Simulation summary

* MnAu4Bi (space group P4/mmm): r2SCAN μ_0M_s 0.44 T, spin polarisation at the Fermi level -7 %
* Rb3K2US6 (space group C2/m): r²SCAN+rVV10 μ_0M_s 0.032 T, spin polarisation at the Fermi level -99 %
* Li3Fe3CrO8 (space group C2/m, #12): r²SCAN+U μ_0M_s 0.24 T
* CoNi2Pt8 (space group C2/m, #12): r2SCAN μ_0M_s 0.50 T, spin polarisation at the Fermi level -32 %
* VMo3Rh6 (space group P21/m): r2SCAN μ_0M_s 0.056 T, spin polarisation at the Fermi level 5 %
* Mn2S3 (space group C2/m, #12): r2SCAN μ_0M_s 1.00 T, spin polarisation at the Fermi level 100 %
* CsZnPuTe3 (space group Cmcm, #63): r²SCAN+rVV10 μ_0M_s 0.26 T
* Ba2CePaO6 (space group Fm-3m, #225): r2SCAN μ_0M_s 0.064 T
* CdCrO3 (space group P-1): r²SCAN+U μ_0M_s 0.41 T
* MnRh (space group Cmmm, #65): r2SCAN μ_0M_s 0.52 T, spin polarisation at the Fermi level 32 %
* CeAuAl (space group Pnma, #62): r2SCAN μ_0M_s 0.21 T, spin polarisation at the Fermi level 11 %
* V2Co9Ni (space group P4/mmm, #123): r2SCAN μ_0M_s 0.94 T, spin polarisation at the Fermi level -89 %